DFT results

Compound, Symmetry, Method, Result
SnLaBr5, Amm2, optB86b-vdW, unit-cell volume (14 atoms) 456.3 Å³
Ga2Sc2Sr3BaO10, Ama2, r²SCAN, volume of the unit cell 1108 Å³; number of atoms in the cell 72
Ir5CaSi3, P21/m, r²SCAN, unit cell volume 1089 Å³; number of atoms in the cell 72
Sc3ZnO, Pm-3m, r²SCAN, unit cell volume (5 atoms) 82.10 Å³; volume per atom 16.42 Å³